Calculated properties

formula, space group, case, method, remark, result
cubic Co2FeAl intermetallic, #225, "-3% biaxial strain in (001), no Poisson relaxation", HISS, without LO-TO splitting, highest Γ-point phonon frequency 383 cm-1
cubic Rb2MgGeCl6, #225, -, r2SCAN+rVV10, -, occupied Cl 3p band centre relative to the VBM -2.31 eV
BaCaPt4, P6/mmm, -, r2SCAN meta-GGA, -, average volume per atom 23.5 Å^3/atom
tetragonal Ca4BiSbS, #107, -, r2SCAN + spin-orbit coupling, "The undoped crystal's own electrons and holes change the coefficient by 10 μV/K or more up to 10¹⁸ per cm³ at 900 K, and the second set's often at heavier doping and lower temperature too. Those values hang on the gap, and on giving electrons and holes the same relaxation time. r2SCAN usually makes a gap too narrow", intrinsic thermopower at 600 K 71 μV K⁻¹; intrinsic thermopower at 900 K 61 μV K⁻¹